ZnMoO4 (space group P2/c), electrons by HSE06 + spin-orbit coupling -> Seebeck coefficient S at T = 900 K and doping concentration 1e+18 cm⁻³ -683 uV/K, Seebeck coefficient S at T = 900 K and doping concentration 1e+19 cm⁻³ -485 uV/K, Seebeck coefficient S at T = 900 K and doping concentration 1e+20 cm⁻³ -291 uV/K, Seebeck coefficient S at T = 900 K and doping concentration 1e+21 cm⁻³ -125 uV/K
monoclinic ZnBiF5 (space group C2/c, #15), mobile holes (h⁺) by HSE06 + spin-orbit coupling -> Seebeck coefficient S at T = 900 K and doping concentration 1e+18 cm⁻³ 769 uV/K, Seebeck coefficient S at T = 900 K and doping concentration 1e+19 cm⁻³ 571 uV/K, Seebeck coefficient S at T = 900 K and doping concentration 1e+20 cm⁻³ 372 uV/K, Seebeck coefficient S at T = 900 K and doping concentration 1e+21 cm⁻³ 172 uV/K